D022 Ni<sub>3</sub>V, (001) in-plane biaxial strain of +1.5%, no out-of-plane cell relaxation | PET-OMAD-S (machine-learned potential) (remark: without LO-TO splitting) | highest zone-center phonon: 253 cm-1
Zn5S3Se2 [R3m] | mBJ | hole mass (harmonic mean over directions): 0.564 m_e
P<sub>2</sub>S<sub>7</sub> [#2], hole carriers | r2SCAN with spin–orbit coupling | highest power factor over relaxation time (300 K): 7.9 ×10¹⁰ W/(m K² s) | highest power factor over relaxation time (600 K): 13 ×10¹⁰ W/(m K² s)
Y2Sc3In2N7 [R3m], -3% biaxial strain in the (0001) plane | HSE06 | calculated band gap: 1.40 eV
Ir<sub>3</sub>Ru<sub>3</sub>ZrHf<sub>2</sub>Sc<sub>3</sub> [#44], -2.25% (010) biaxial strain | r2SCAN+SOC | calculated band gap: 0.00 eV
MnCs<sub>4</sub>As<sub>2</sub>Cl<sub>12</sub> [#166] | HSE06 | sizes of the largest moments within atomic spheres (Mn): 4.46 μB
K2Po [Fm-3m], (111) surface, 14.3 Å film | HSE12 | surface electron affinity: 1.54 eV
Ba2AgPuS5 [Cmc21] | r2SCAN+rVV10 | magnetic moment: 0.40 μB/atom
amorphous BeO on monolayer MoTe2 | r2SCAN with hybrid band edges (remark: a learned potential made the glass; this method failed its lab check) | electron barrier: 3.506 eV | hole barrier: 3.456 eV
ULa<sub>2</sub>N<sub>4</sub> [#55] | r2SCAN | field gradient Vzz (La): -11.5 ×10²¹ V/m² | field gradient's asymmetry (La): 0.28 | quadrupole coupling size (La): 57.1 MHz | highest NQR line (La): 12.1 MHz | field gradient Vzz (U): -49.6 ×10²¹ V/m² | field gradient's asymmetry (U): 0.76
AgScBaS<sub>2</sub>Se [#63] | HISS | electron effective mass: 0.74 m_e
half-Heusler SnIrTa | PBEsol | shear modulus (Hill average): 80.36 GPa | Young's modulus (Hill average): 212.6 GPa | elastic constant C11: 295.2 GPa | elastic constant C12: 151.9 GPa | elastic constant C44: 86.71 GPa
RhGaO<sub>3</sub> [#194] | DD-RSH-CAM with spin-orbit coupling | calculated excess of the least direct gap over the band gap by DD-RSH-CAM: 0.02 eV
GaIn<sub>8</sub>Ca<sub>2</sub> [#123] | r2SCAN | shear modulus: 10.2 GPa | Young's modulus: 28.2 GPa | Poisson ratio: 0.39 | density: 6.24 g/cm³ | hydrostatic bulk modulus: 42.7 GPa | universal anisotropy index: 0.86
rubidium hydrogen sulfate (RbHSO<sub>4</sub>) [#14] | r2SCAN | electron density of states mass: 0.52 m_e | effective density of conduction states at 300 K: 9.4e+18 per cm³ | distance to the next conduction band: 1.96 eV | hole mass: 32 m_e | hole density of states mass: 26 m_e | effective density of valence states at 300 K: 3.3e+21 per cm³
Ga<sub>2</sub>In<sub>4</sub>P<sub>5</sub>As [#156], ε_[1-100] = +4.5%, uniaxial | evGW0@r2SCAN | calculated smallest direct gap: 0.687 eV
InSc<sub>3</sub>O [#221], ε_[111] = +1.5%, uniaxial | r2SCAN | density of states within about 0.2 eV of the Fermi level: 0.675 states/eV per atom | energy relative to the unstrained cell: 2.005 meV/atom | uniaxial stress, positive in tension: 2.478 GPa
PtNi [#187] | r2SCAN | unscreened plasma energy of free electrons: 6.27 eV | least unscreened plasma energy over polarisations: 5.04 eV | plasmonic quality −ε1/ε2 at 633 nm: 0.78 | sunlight absorbed by an opaque piece: 28 % | daylight through a 10 nm film: 19 % | width of hyperbolic range: 0.00 eV
Hg<sub>6</sub>Mg<sub>2</sub>Sr [#71], (001) in-plane biaxial strain of +3.6%, no out-of-plane cell relaxation | PET-OMAD-S (machine-learned potential) (remark: doubtful: it relaxed to a cell whose proportions differ from the given one's by over 8%) | energy relative to the unstrained cell: 14.93 meV/atom | mean in-plane stress, positive in tension: 2.515 GPa
ScHo<sub>2</sub>Tl<sub>3</sub>S<sub>6</sub> [#12] | r2SCAN+rVV10 | hole mass (normal to the ab plane): 0.19 m_e | hole mass (along a): 0.65 m_e | hole mass (along b): 0.66 m_e
IrPuH<sub>3</sub> [#2] | r2SCAN shifted to the HSE06 gap | calculated onset above band gap: 0.25 eV | onset of direct absorption at 10 per μm: 1.03 eV | direct absorption at 589 nm: 42 per μm | efficiency of an ideal solar cell 0.5 μm thick by direct absorption: 14.9 %
Ga<sub>6</sub>Sm [#125] | r2SCAN | plasma frequency: 4.32 eV | rms Fermi velocity: 10.7 ×10⁵ m/s | resistivity times mean free path: 29.6 ×10⁻¹⁶ Ω m² | lowest plasma frequency: 2.57 eV | highest plasma frequency: 4.97 eV | resistivity times mean free path along best axis: 23.1 ×10⁻¹⁶ Ω m²
silver(II) fluoride (AgF<sub>2</sub>) [#14] | PET-OMat-S (machine-learned potential) | lowest optical phonon at the zone centre (negative if imaginary): 58.45 cm⁻¹
rocksalt yttrium antimonide | B3LYP | elastic constant C33: 135 GPa | elastic constant C44: 31.5 GPa | elastic constant C66: 31.5 GPa